r2SCAN+rVV10 predicts that LiAgCaI4 in Imma has an Ag 4d orbital occupancy per atom of 10, an Ag 4d-band center vs. VBM (occupied states) of -2.50 eV, an I 5p orbital occupancy per atom of 5.6 and an I 5p-band center vs. VBM (occupied states) of -1.67 eV.

r2SCAN+rVV10 gives NbSe2Br2 in P-1 a Nb 4d orbital occupancy per atom of 4.0, a Se 4p orbital occupancy per atom of 4.0, a Se 4p-band center vs. VBM (occupied states) of -3.64 eV, a Br 4p orbital occupancy per atom of 5.3 and a Br 4p-band center vs. VBM (occupied states) of -3.09 eV.

r2SCAN gives RhPd3Zn4 in Pmmm a Rh 4d orbital occupancy per atom of 8.8, an occupied Rh 4d band centre relative to EF of -2.27 eV, a Pd 4d orbital occupancy per atom of 9.6, an occupied Pd 4d band centre relative to EF of -3.42 eV, a Zn 3d orbital occupancy per atom of 10 and an occupied Zn 3d band centre relative to EF of -7.40 eV.

r2SCAN predicts that Fe2RhIr3 in Cmcm has a Fe 3d orbital occupancy per atom of 6.5, an occupied Fe 3d band centre relative to EF of -3.35 eV, a Rh 4d orbital occupancy per atom of 8.3, an occupied Rh 4d band centre relative to EF of -3.17 eV, an Ir 5d orbital occupancy per atom of 7.9 and an occupied Ir 5d band centre relative to EF of -3.62 eV.